Calculated properties

optB88-vdW run on Be2Sn2P3Sb in C2 (remark: doubtful: it includes the strain energy of another functional's geometry) finished: ΔEf = -0.18 eV/atom
r²SCAN run on CsRbGa3 in I4/mmm finished: ΔEf = -0.21 eV/atom
MS2 run on inverse Heusler Fe2CoSi in F-43m finished: ΔEf = -0.35 eV/atom
SCAN run on Bi2MoO6 in Aea2 (remark: doubtful: it includes the strain energy of another functional's geometry) finished: ΔEf = -1.74 eV/atom